Simulation summary

CaRh6Sb4 in P-6m2 by r2SCAN → avg. Im ε$_{inter}$ for λ from 800 to 2500 nm 26
intermetallic Ta$_{2}$MoCo$_{9}$ in P4/mmm by r2SCAN → avg. Im ε$_{inter}$ for λ from 800 to 2500 nm 34
intermetallic V$_{2}$Ir$_{9}$Cu in P4/mmm by r2SCAN → avg. Im ε$_{inter}$ for λ from 800 to 2500 nm 73
ZrPd4Zn2Ga in P4/mmm by r2SCAN → avg. Im ε$_{inter}$ for λ from 800 to 2500 nm 27
intermetallic BaAgIn$_{2}$Sn in Imm2 by r2SCAN → avg. Im ε$_{inter}$ for λ from 800 to 2500 nm 25
Ni6IrPt in P4/mmm by r2SCAN → avg. Im ε$_{inter}$ for λ from 800 to 2500 nm 44
intermetallic ScPd$_{6}$Ga in Cmmm by r2SCAN → avg. Im ε$_{inter}$ for λ from 800 to 2500 nm 35
gold indium sulfide (AuIn$_{4}$S$_{3}$) in Pmmn by r²SCAN+rVV10 → avg. Im ε$_{inter}$ for λ from 800 to 2500 nm 18
YMg4In2 in P42/mnm by r2SCAN → avg. Im ε$_{inter}$ for λ from 800 to 2500 nm 41
intermetallic TiRhCu in C2/c by r2SCAN → avg. Im ε$_{inter}$ for λ from 800 to 2500 nm 29
intermetallic La$_{3}$Ni$_{2}$Sn$_{2}$ in Immm by r2SCAN → avg. Im ε$_{inter}$ for λ from 800 to 2500 nm 29
yttrium gallium telluride (Y$_{3}$GaTe$_{2}$) in Immm by r²SCAN+rVV10 → avg. Im ε$_{inter}$ for λ from 800 to 2500 nm 18
intermetallic Pd$_{3}$Au$_{4}$In in Immm by r2SCAN → avg. Im ε$_{inter}$ for λ from 800 to 2500 nm 28
Pt8Si in I4/mmm by r2SCAN → avg. Im ε$_{inter}$ for λ from 800 to 2500 nm 53
intermetallic ZrPd$_{5}$Zn in P4/mmm by r2SCAN → avg. Im ε$_{inter}$ for λ from 800 to 2500 nm 15
Sc$_{2}$SbSe in Pnma by r2SCAN → avg. Im ε$_{inter}$ for λ from 800 to 2500 nm 16
intermetallic Pt$_{9}$CuGa$_{2}$ in P4/mmm by r2SCAN → avg. Im ε$_{inter}$ for λ from 800 to 2500 nm 40
intermetallic Sr$_{2}$Pd$_{2}$Pt in C2/c by r2SCAN → avg. Im ε$_{inter}$ for λ from 800 to 2500 nm 24
magnesium iridium aluminum silicide (Mg$_{4}$Ir$_{2}$AlSi) in P$\bar{6}$m2 by r2SCAN → avg. Im ε$_{inter}$ for λ from 800 to 2500 nm 11
CaMo6Te8 in R-3 by r²SCAN+rVV10 → avg. Im ε$_{inter}$ for λ from 800 to 2500 nm 8.2
intermetallic TaSn$_{2}$ in I4/mcm by r2SCAN → avg. Im ε$_{inter}$ for λ from 800 to 2500 nm 28
Pd8Ge2Sb in C2/m by r2SCAN → avg. Im ε$_{inter}$ for λ from 800 to 2500 nm 30
CaLaNi6Pt2B2 in P6/mmm by r2SCAN → avg. Im ε$_{inter}$ for λ from 800 to 2500 nm 38
Pt$_{3}$BaGeSb in Cmcm by r2SCAN → avg. Im ε$_{inter}$ for λ from 800 to 2500 nm 13